First-principles data

formula; space group; theory; result
Ba2HfZrO6; #123; PET-MAD-S 1.6 (machine-learned potential); "unit cell volume 147.0 Å³; number of formula units Z 1; volume per atom 14.70 Å³"
SrPt3Si2; #191; rSCAN; "unit cell volume 106.7 Å³; number of formula units Z 1; volume per atom 17.79 Å³"
LiAgCl2; I-42d; r²SCAN+D3(BJ); unit cell volume (Z = 4) 361.6 Å³
K2Nb5O8; #123; r²SCAN; "unit cell volume (Z = 2) 411.6 Å³; volume per atom 13.72 Å³"
Cu6I5Br; #8; r²SCAN+rVV10; "unit cell volume 623.3 Å³; number of atoms in the cell 24; volume per atom 25.97 Å³"
W3HfSe5Te3; #6; PBE+D3(BJ); "unit cell volume (12 atoms) 267.3 Å³; volume per atom 22.28 Å³"
LaPSe; #62; HSE06; unit cell volume (24 atoms) 592.7 Å³
Al2O3; Cmc21; PBEsol; "unit cell volume (20 atoms) 265.7 Å³; volume per atom 13.28 Å³"
Cs2KAcBr6; #14; r²SCAN+rVV10; unit cell volume (20 atoms) 840.6 Å³
Sc2GaAl3N6; Cm; PBEsol; "unit cell volume 280.8 Å³; number of atoms in the cell 24; volume per atom 11.70 Å³"
ZrHfS4; P-6m2; PBE+D3(BJ); unit cell volume (6 atoms) 128.8 Å³
GaAl4AsSb4; P1; PET-OMat-S+D3(BJ) (machine-learned potential); "unit cell volume 276.8 Å³; number of formula units Z 1"
Cd2Fe3RhO8; #166; r²SCAN+U; "unit cell volume (hexagonal axes) 501.5 Å³; number of atoms in the cell 42"
Ga3PSb2; #119; PET-OMat-S (machine-learned potential); "unit cell volume (Z = 2) 321.1 Å³; volume per atom 26.76 Å³"
Ga4AlP4As; #119; r²SCAN; unit cell volume (20 atoms) 415.8 Å³
Cu3Sn; #194; MACE-MPA-0 (machine-learned potential); "unit cell volume (8 atoms) 116.0 Å³; volume per atom 14.50 Å³"